We ran r2SCAN on GaNiFeTi (F-43m, no. 216) and found that its 450 nm reflectance is 50 %, its 550 nm reflectance is 50 %, its 633 nm reflectance is 49 % and its 650 nm reflectance is 50 %.

When NaGeTeO5 (C2/c, no. 15) is calculated with r2SCAN, the 450 nm reflectance is 12 %, the 550 nm reflectance is 8 %, the 633 nm reflectance is 7 % and the 650 nm reflectance is 7 %.

When Pd5SrAs3 (Cmcm, no. 63) is calculated with r2SCAN, the 450 nm reflectance is 47 %, the 550 nm reflectance is 53 %, the 633 nm reflectance is 58 % and the 650 nm reflectance is 58 %.

We ran r2SCAN on Au8Ta (I4/mmm, no. 139) and found that its 450 nm reflectance is 50 %, its 550 nm reflectance is 60 %, its 633 nm reflectance is 67 % and its 650 nm reflectance is 69 %.

We ran r2SCAN on Ga4CuIr3 (I4/mmm, no. 139) and found that its 450 nm reflectance is 47 %, its 550 nm reflectance is 52 %, its 633 nm reflectance is 60 % and its 650 nm reflectance is 60 %.

When AuPdBaSb2 (P2_1/m, no. 11) is calculated with r2SCAN+rVV10, the 450 nm reflectance is 43 %, the 550 nm reflectance is 42 %, the 633 nm reflectance is 43 % and the 650 nm reflectance is 44 %.

We ran r2SCAN on ZnCu2La (Pnma, no. 62) and found that its 450 nm reflectance is 55 %, its 550 nm reflectance is 60 %, its 633 nm reflectance is 58 % and its 650 nm reflectance is 58 %.

We ran r2SCAN on Pt4Rh (I4/m, no. 87) and found that its 450 nm reflectance is 73 %, its 550 nm reflectance is 76 %, its 633 nm reflectance is 77 % and its 650 nm reflectance is 78 %.

When Sc6Ru5Sb (Immm) is calculated with r2SCAN, the 450 nm reflectance is 43 %, the 550 nm reflectance is 45 %, the 633 nm reflectance is 48 % and the 650 nm reflectance is 48 %.

We ran r2SCAN on AuLi3 (Fm-3m, no. 225) and found that its 450 nm reflectance is 87 %, its 550 nm reflectance is 89 %, its 633 nm reflectance is 90 % and its 650 nm reflectance is 90 %.

We ran r2SCAN on Zn5Cu7Sr (Imm2, no. 44) and found that its 450 nm reflectance is 61 %, its 550 nm reflectance is 74 %, its 633 nm reflectance is 79 % and its 650 nm reflectance is 79 %.

When Co3Fe5 (R-3m, no. 166) is calculated with r2SCAN, the 450 nm reflectance is 52 %, the 550 nm reflectance is 54 %, the 633 nm reflectance is 55 % and the 650 nm reflectance is 55 %.